DFT results

formula	space group	theory	result
VCrCoGa	F-43m, no. 216	r2SCAN	energy above hull 130 meV/atom; cohesive energy 4.04 eV/atom; states at Fermi level 1.01 per eV per atom; unenhanced Sommerfeld coefficient 9.48 mJ/(mol K²); density 7.76 g/cm³
Zr4ZnSn	P4/mcc, no. 124	r2SCAN	energy above hull 68 meV/atom; cohesive energy 4.91 eV/atom; states at Fermi level 0.97 per eV per atom; unenhanced Sommerfeld coefficient 13.74 mJ/(mol K²); density 7.05 g/cm³; formation energy with spin-orbit coupling -0.327 eV/atom